DFT results

DFT (r2SCAN) predicts that Co1 Ir1 Mn1 Sn1 in F-43m, No. 216 has a nearest neighbours (Co–Sn) of 2.67 Å, a nearest neighbours (Mn–Co) of 2.67 Å and a nearest neighbours (Mn–Ir) of 2.67 Å. TM gives S-site Cl in Ge6 S1 Se1 Te4 in P3m1, No. 156 (substituted fraction x = 1/4) a theoretical widest gap near the Fermi level of 0.377 eV and a theoretical gap between filled and empty levels of 0.000 eV.